We ran r²SCAN+rVV10 and r²SCAN on γ-GaSe (R3m) and found that its piezoelectric stress coefficient e<sub>33</sub> maximized over crystal orientation is 0.16 C m⁻², its piezoelectric coefficient d<sub>33</sub> maximized over crystal orientation is 2.3 pC/N, its largest shear piezoelectric strain coefficient is 4.4 pC/N, its magnitude of d<sub>h</sub> is 0.8 pC/N, its highest longitudinal piezoelectric coefficient g is 26.0 mV m/N and its max. coupling kt² is 0.3 %.
We ran r²SCAN on Na2 Pt1 Se2 (Cmc2<sub>1</sub>, no. 36) and found that its piezoelectric stress coefficient e<sub>33</sub> maximized over crystal orientation is 0.14 C m⁻², its piezoelectric coefficient d<sub>33</sub> maximized over crystal orientation is 3.1 pC/N, its largest shear piezoelectric strain coefficient is 3.1 pC/N, its magnitude of d<sub>h</sub> is 3.0 pC/N, its highest longitudinal piezoelectric coefficient g is 29.5 mV m/N and its max. coupling kt² is 0.4 %.
We ran r²SCAN+U and PBEsol+U on Ba1 Mo1 O3 (C222<sub>1</sub>, no. 20) and found that its piezoelectric stress coefficient e<sub>33</sub> maximized over crystal orientation is 0.20 C m⁻², its piezoelectric coefficient d<sub>33</sub> maximized over crystal orientation is 2.3 pC/N, its largest shear piezoelectric strain coefficient is 7.9 pC/N, its magnitude of d<sub>h</sub> is 0.0 pC/N, its highest longitudinal piezoelectric coefficient g is 7.9 mV m/N and its max. coupling kt² is 0.1 %.
When AgB4O6F (C2) is calculated with r²SCAN, the piezoelectric stress coefficient e<sub>33</sub> maximized over crystal orientation is 0.17 C m⁻², the piezoelectric coefficient d<sub>33</sub> maximized over crystal orientation is 1.6 pC/N, the magnitude of d<sub>h</sub> is 0.6 pC/N, the highest longitudinal piezoelectric coefficient g is 34.8 mV m/N, the max. coupling kt² is 0.4 % and the k²_max (thickness-shear mode) is 0.8 %.
When Ag1 Mg1 O7 P2 (C2, no. 5) is calculated with r²SCAN and HSE06, the piezoelectric stress coefficient e<sub>33</sub> maximized over crystal orientation is 0.54 C m⁻², the piezoelectric coefficient d<sub>33</sub> maximized over crystal orientation is 3.8 pC/N, the largest shear piezoelectric strain coefficient is 9.9 pC/N, the magnitude of d<sub>h</sub> is 0.4 pC/N, the highest longitudinal piezoelectric coefficient g is 40.2 mV m/N and the max. coupling kt² is 2.1 %.
We ran r²SCAN on GaPO4 (C2221) and found that its piezoelectric stress coefficient e<sub>33</sub> maximized over crystal orientation is 0.27 C m⁻², its piezoelectric coefficient d<sub>33</sub> maximized over crystal orientation is 3.4 pC/N, its largest shear piezoelectric strain coefficient is 7.3 pC/N, its magnitude of d<sub>h</sub> is 0.0 pC/N, its highest longitudinal piezoelectric coefficient g is 78.1 mV m/N and its max. coupling kt² is 2.8 %.
We ran r²SCAN on Mo1 N1 Na3 O3 (Pmn2<sub>1</sub>, no. 31) and found that its piezoelectric stress coefficient e<sub>33</sub> maximized over crystal orientation is 0.71 C m⁻², its piezoelectric coefficient d<sub>33</sub> maximized over crystal orientation is 32.2 pC/N, its largest shear piezoelectric strain coefficient is 36.8 pC/N, its magnitude of d<sub>h</sub> is 9.0 pC/N, its highest longitudinal piezoelectric coefficient g is 408 mV m/N and its max. coupling kt² is 17.6 %.
When O7 Si2 Ti1 Y1 (C2, no. 5) is calculated with r²SCAN+U and HSE06, the piezoelectric stress coefficient e<sub>33</sub> maximized over crystal orientation is 0.86 C m⁻², the piezoelectric coefficient d<sub>33</sub> maximized over crystal orientation is 7.4 pC/N, the largest shear piezoelectric strain coefficient is 16.0 pC/N, the magnitude of d<sub>h</sub> is 2.7 pC/N, the highest longitudinal piezoelectric coefficient g is 77.0 mV m/N and the max. coupling kt² is 3.9 %.